BaCeO(O2)2 (Pmmm) by r²SCAN => conventional cell volume 98.98 Å³, number of formula units Z 1
Mg2CdZn2Se5 (R3m) by HSE => volume of the unit cell (hexagonal axes) 767.1 Å³, number of formula units Z 3